Simulation summary

ZnCoB2O5 (P-1) / r2SCAN+U / calculated smallest valence-to-conduction band separation at the same k-point 3.65 eV
AuBiTl₂Cl₆ (P1) / r2SCAN+rVV10 / calculated smallest valence-to-conduction band separation at the same k-point 2.53 eV / calculated Eg (with SOC) 2.33 eV